DFT results

C1 F2 Na1 O3 Yb1 (Pnma, no. 62) / r2SCAN / electron effective mass: 35.00 m0
Ba3 Cu2 Pt7 (R-3m, no. 166) / r2SCAN / L*: 80 / redness (a*): 1 / CIELAB yellow-blue coordinate b*: 4 / chroma in the CIE L*a*b* colour space: 4
C4H16Cl4N2O2Pd (P21/c) / r²SCAN+rVV10 / 2p orbital population per C atom (occupied states): 2.9 / centroid of the occupied C 2p PDOS (E_VBM = 0): -5.66 eV / 2p orbital population per O atom (occupied states): 5.0 / centroid of the occupied O 2p PDOS (E_VBM = 0): -4.38 eV / 3p orbital population per Cl atom (occupied states): 5.5 / centroid of the occupied Cl 3p PDOS (E_VBM = 0): -2.10 eV
As1 Li1 O3 (010) (C2/c, no. 15), top layer Li, then a half-occupied layer of O and Li, from the bulk band edges / r2SCAN / surface ionization potential (IP): 7.8 eV
Ir1 La1 O6 Rh1 (P-31c, no. 163), evaluated at temperature T = 600 K / r2SCAN / lattice thermal conductivity (k_L): 2.6 W m⁻¹ K⁻¹ / κ_L (isotopically pure): 2.6 W m⁻¹ K⁻¹ / lattice thermal conductivity including grain-boundary scattering (100 nm grains): 2.3 W m⁻¹ K⁻¹ / phonon thermal diffusivity: 0.91 mm²/s / volumetric specific heat at constant volume: 2.85 MJ/(m³ K) / C_v-weighted anharmonic phonon linewidth as % of frequency: 2.7
Cs3RbCr2O8 (P-3m1) / r2SCAN / convex hull distance ΔE_hull: 16 meV per atom / cohesive energy per atom: 4.47 eV per atom / density ρ: 4.03 g/cm³
Sr3As4O12 (Im-3m) / r2SCAN / atomic volume: 12 Å3/atom
Cu4 Sn4 Tb3 (Immm, no. 71) / r2SCAN / d_NN(Cu–Cu): 2.58 Å / minimum Cu–Sn interatomic distance: 2.61 Å / minimum Tb–Sn interatomic distance: 3.04 Å
SnCl4 (P-43m) / HSE06+D3 / calculated lowest direct band-gap energy E_dir: 4.868 eV
Ti6CN (C2/m) / r2SCAN / average Bader volume per Ti atom: 14.5 Å³ / average Bader volume per C atom: 14.7 Å³ / average Bader volume per N atom: 12.0 Å³
Zr6PtSb2 (P-62m) / r2SCAN / ΔE for the lowest-energy site swap of two unlike atoms: 1.80 eV
S3 Se1 W2 (Pm, no. 6) / r²SCAN+rVV10 / lattice vibrational free energy at 50 K: 48 meV per atom / lattice vibrational free energy at 100 K: 46 meV per atom / lattice vibrational free energy at 200 K: 34 meV per atom / lattice vibrational free energy at 298 K: 13 meV per atom / lattice vibrational free energy at 600 K: -90 meV per atom / lattice vibrational free energy at 1000 K: -286 meV per atom
Gd(OH)2Cl (P21/m) / r2SCAN / formation enthalpy: -2.3 eV per atom
Cl4 Ga1 In2 Na1 (P2/m, no. 10) / PBEsol (remark: doubtful) / average high-frequency dielectric constant: 5.308 / orientationally averaged refractive index in the long-wavelength limit: 2.304
LiBa2Pb6 (Fm-3m) / r2SCAN / R(450 nm): 67 % / R(550 nm): 67 % / R(633 nm): 65 % / R(650 nm): 65 %
Au2 Cs4 O1 (C2/m, no. 12) / r²SCAN + SOC / spin-splitting energy ΔE (VB): 0.00 meV / linear spin-splitting coefficient for holes: 0.00 eV Å / conduction band spin-splitting energy: 0.00 meV / conduction-band spin-splitting constant α: 0.00 eV Å
Br2 I1 K7 O2 (I4/mmm, no. 139) / r²SCAN+rVV10 / calculated direct gap E_g^dir: 1.31 eV / calculated electronic band gap E_g with SOC included: 1.30 eV
C2 Co1 Pu1 (Amm2, no. 38) / r2SCAN (remark: metallic, and in good metals electrons carry most of the heat) / ratio of bulk modulus to shear modulus: 1.72 / longitudinal elastic wave velocity (v_l): 5.19 km/s / shear wave velocity: 2.97 km/s / Debye velocity: 3.30 km/s / θ_D: 425 K / lower limit of lattice thermal conductivity: 1.2 W m⁻¹ K⁻¹
PuNi3-type YIr3, neutral Ir vacancy / r2SCAN / change in net spin moment caused by a single vacancy: 0.00 μB
tetragonal AlInP2(100) [zincblende (110)]/tetragonal Cu2S(100) heterojunction / r²SCAN+rVV10 with HSE06 band edges / valence-band offset (AlInP2 minus Cu2S): 0.02 eV / conduction-band offset (AlInP2 minus Cu2S): 0.89 eV
Ca2 Sr1 Te3 (Immm, no. 71) / PBEsol / average high-frequency dielectric constant: 6.643 / orientationally averaged refractive index in the long-wavelength limit: 2.577
Cd2MgSe3 (Immm) / HSE06 / calculated lowest direct band-gap energy E_dir: 0.804 eV
As2 Pt5 Sr1 (Immm, no. 71) / r2SCAN / minimum Pt–As interatomic distance: 2.39 Å / minimum Sr–As interatomic distance: 3.21 Å
Al1 As1 O4 (I41md, no. 109) / r2SCAN / conduction-band effective mass parallel to the ab plane: 0.37 m0 / c-axis electron effective mass: 0.33 m0